First-principles data

When MnCr3(PO4)6 [P1] is calculated with r2SCAN+U, the Curie point is 202 K, the mean-field critical temperature is 308 K, the Curie–Weiss temperature is 180 K, the spin-wave bandwidth is 232 meV, the D_sw is 289 meV Å² and the exchange constant A is 2.0 pJ/m. We ran r2SCAN meta-GGA on YVS3 [Pnma] and found that its Curie point is 149 K, its mean-field critical temperature is 194 K, its Curie–Weiss temperature is 194 K, its spin-wave bandwidth is 82 meV, its D_sw is 214 meV Å² and its exchange constant A is 1.8 pJ/m. We ran r2SCAN meta-GGA on Sc3ZnIn3 [C2/m] and found that its Curie point is 103 K, its mean-field critical temperature is 274 K, its Curie–Weiss temperature is 274 K and its spin-wave bandwidth is 311 meV. We ran r2SCAN meta-GGA on CrRh9Pt2 [P4/mmm] and found that its Curie point is 422 K, its mean-field critical temperature is 621 K, its Curie–Weiss temperature is 621 K and its spin-wave bandwidth is 198 meV. When Ti4Fe3Cu [P4/mmm] is calculated with r2SCAN meta-GGA, the Curie point is 649 K, the mean-field critical temperature is 821 K and the Curie–Weiss temperature is 820 K. We ran r2SCAN meta-GGA on CaRuO3 [I4/mcm] and found that its Curie point is 546 K, its mean-field critical temperature is 799 K, its Curie–Weiss temperature is 799 K and its spin-wave bandwidth is 452 meV. Experimentally, CaRuO3 (perovskite, Pnma) has a Curie-Weiss temperature of -138 K.